Calculated properties

[HSE06+SOC] monoclinic InSb2Se (C2/m, monoclinic): undoped conductivity over relaxation time (best conducting, 300 K) = 0.15 ×10¹⁸ per Ω m s, undoped conductivity over relaxation time (best conducting, 600 K) = 1.9 ×10¹⁸ per Ω m s, undoped conductivity over relaxation time (best conducting, 900 K) = 6.0 ×10¹⁸ per Ω m s, undoped conductivity over relaxation time (second, 300 K) = 0.031 ×10¹⁸ per Ω m s, undoped conductivity over relaxation time (second, 600 K) = 0.41 ×10¹⁸ per Ω m s, undoped conductivity over relaxation time (second, 900 K) = 1.3 ×10¹⁸ per Ω m s
[r²SCAN] tetragonal CeLaO2Sb (I4mm, tetragonal): largest spin moment within a sphere = 0.63 μB
[HSE06] cubic Fe8LaO24Sr7 (Pm-3m, cubic): calculated gap of one spin = 2.03 eV
[r²SCAN] orthorhombic CCr3 (Pnma, orthorhombic), (100) face, Cr termination above C: surface energy = 3.11 J/m²
[r²SCAN+rVV10] hexagonal BOs3Pa (P-6m2, hexagonal), (10-12) face: surface energy = 2.49 J/m²
[r²SCAN] rhombohedral In2Nb2Rh3 (R-3m, rhombohedral): magnetic moment = 0.17 μB per atom
[r²SCAN+rVV10 shifted to the HSE06 gap] orthorhombic HgI3K (Pna21, orthorhombic): onset of direct absorption at 1 per μm = 2.93 eV, calculated onset above band gap = 0.05 eV, onset of direct absorption at 10 per μm = 3.38 eV, direct absorption at 589 nm = 0.00 per μm, efficiency of an ideal solar cell 0.5 μm thick by direct absorption = 5.4 %
[r²SCAN with HSE06 band edges] orthorhombic B2Mg3O6 (Pnnm, orthorhombic), C_O defect, at (x, y, z) = (0.25, 0.68, 0), Wyckoff 4g (remark: further charges may be stable): zero phonon line (electron capture at charge 0) = 4.20 eV, relaxation energy (electron capture at charge 0) = 1.17 eV, mean phonon energy (electron capture at charge 0) = 93 meV, lower bound on the Huang Rhys factor (electron capture at charge 0) = 12.6, emission peak if radiative (electron capture at charge 0) = 3.03 eV
[r²SCAN] Ce4TiO4Te4 (C2/m): states at Fermi level with spin-orbit coupling = 0.69 per eV per atom
[r²SCAN] orthorhombic K2PtS2 (Immm, orthorhombic): energy above hull = 0.0 meV/atom, cohesive energy = 3.78 eV/atom, density = 4.64 g/cm³, formation energy with spin-orbit coupling = -1.111 eV/atom
[HSE06+SOC] orthorhombic CdLi2O4Si (Pmn21, orthorhombic), electron carriers: Seebeck coefficient at 600 K (doping 1e+18 per cm³) = -477 μV/K, Seebeck coefficient at 600 K (doping 1e+19 per cm³) = -282 μV/K, Seebeck coefficient at 600 K (doping 1e+20 per cm³) = -112 μV/K
[MS-B86bl] Pd2ZnAl (P4/mmm): density of states within about 0.2 eV of the Fermi level = 0.362 states/eV per atom, mean Fermi velocity = 8.115 10⁵ m/s
[r²SCAN] tetragonal BaIn2Sc (P4/mmm, tetragonal): volume = 29.3 Å³ per atom
[r²SCAN with HSE06 band edges] KPO3 (P21/c), Ca on K's site, site 4e at 0.23 0.08 0.88: transition level above valence band (+1/-1) = 5.32 eV, transition level below conduction band (+1/-1) = 1.72 eV
[HSE06] CrTiNbO6 (P312): calculated band gap = 3.33 eV
[HSE06] Nb2Ga (I4/mmm): volume = 17.0 Å³ per atom
[r²SCAN] tetragonal Ag8Ca (I4/mmm, tetragonal): daylight through a 10 nm film = 46 %, width of hyperbolic range = 0.00 eV, mean interband ε2 from 800 to 2500 nm = 32
[the study of adsorption in HSE06+D4 (starting from r²SCAN's structures)] orthorhombic B10Ba5Rh14 (Fmmm, orthorhombic), (115) face: adsorption energy of CO by HSE06+D4 = -2.50 eV
[r²SCAN] hexagonal La5Pb3Sb (P63/mcm, hexagonal), Mössbauer hyperfine parameters of 121Sb: isomer shift against InSb (Sb) = 0.76 mm/s, quadrupole coupling (Sb) = -2.73 mm/s, field gradient Vzz (Sb) = 6.22 ×10²¹ V/m², field gradient's asymmetry (Sb) = 0.00
[r²SCAN] 2H-LiNbS2, 600 K: median speed (heat carriers along the best direction) = 2.9 km/s, median lifetime (heat carriers along the best direction) = 5.1 ps
[r²SCAN+SOC] L11 AgSbTe2 (remark: The undoped crystal's own electrons and holes change the coefficient by 10 μV/K or more up to 10²¹ per cm³ at 300 K, up to 10²¹ at 600 K and up to 10²¹ at 900 K, and the second set's often at heavier doping and lower temperature too. Those values hang on the overlap, and on giving electrons and holes the same relaxation time. r2SCAN can close a real gap. HSE06 gives these bands no gap): undoped conductivity over relaxation time (a, 300 K) = 150 ×10¹⁸ per Ω m s, undoped conductivity over relaxation time (a, 600 K) = 160 ×10¹⁸ per Ω m s, undoped conductivity over relaxation time (a, 900 K) = 170 ×10¹⁸ per Ω m s, undoped conductivity over relaxation time (c, 300 K) = 150 ×10¹⁸ per Ω m s, undoped conductivity over relaxation time (c, 600 K) = 160 ×10¹⁸ per Ω m s, undoped conductivity over relaxation time (c, 900 K) = 170 ×10¹⁸ per Ω m s
[r²SCAN] tetragonal Ge2Ru2Sr (I4/mmm, tetragonal): absorption of a small sphere in water (400 to 700 nm) = 16 μm²/μm³, absorption of a small sphere in water (700 to 1350 nm) = 8.0 μm²/μm³
[r²SCAN] monoclinic CaO8P2Sn (C2/m, monoclinic) (remark: has imaginary modes): most imaginary phonon frequency = -47 cm-1, highest phonon frequency = 1232 cm-1, highest longitudinal phonon frequency at gamma = 1231 cm-1
[r²SCAN] tetragonal InRh2V (I4/mmm, tetragonal): states at the Fermi level per eV per atom of its element (Rh 4d) = 0.39, states at the Fermi level per eV per atom of its element (V 3d) = 1.00, states at the Fermi level per eV per atom of its element (In 5s) = 0.025, states at the Fermi level per eV per atom of its element (In 5p) = 0.24
[r²SCAN+rVV10] a-Si0.8Ca0.2O0.83N0.65 (remark: a learned potential made the glass; this method failed its lab check; its conductivities tend to be low): Allen-Feldman thermal conductivity (600 K) = 1.22 W/(m K)
[HSE06] monoclinic KMoO7P2 (P21/c, monoclinic): sizes of the largest moments within atomic spheres (Mo) = 1.73 μB
[r²SCAN+rVV10] BiSb3Se6 (P21/m), (10-2) surface: surface energy = 0.25 J/m²
[MS-PBEl] Mo2NiRh (Cmmm): volume = 13.7 Å³ per atom
[r²SCAN] orthorhombic MgO3Sn2 (Pnma, orthorhombic): rms displacement at 298 K (O, a) = 0.098 Å, rms displacement at 298 K (O, b) = 0.087 Å, rms displacement at 298 K (O, c) = 0.095 Å
[PET-OMat-S (machine-learned potential)] LaPtSi (I41md), -1.5% biaxial strain in the (001) plane, other dimensions held: lowest optical phonon at the zone centre (negative if imaginary) = 67.70 cm⁻¹
[MS2] monoclinic Be2CdS3 (Cc, monoclinic) (remark: doubtful: it includes the strain energy of another functional's geometry): formation energy = -0.96 eV per atom
[r²SCAN] CaPdAl (Pbcm): bulk modulus = 68 GPa